DFT results

r²SCAN+U gives Na2Ni(SO4)2·4H2O (P21/c) an elastic constant (C11) of 64.6 GPa, an elastic constant (C12) of 28.6 GPa, an elastic constant (C13) of 29.8 GPa, an elastic constant (C22) of 60.9 GPa, an elastic constant (C23) of 20.9 GPa and an elastic constant (C33) of 78.3 GPa.
r²SCAN+rVV10 gives HfTiSe4 (P2/m) an elastic constant (C44) of 49.1 GPa, an elastic constant (C55) of 12.4 GPa, an elastic constant (C66) of 12.3 GPa, an elastic constant (C15) of -0.2 GPa, an elastic constant (C25) of -3.6 GPa and an elastic constant (C35) of 3.4 GPa.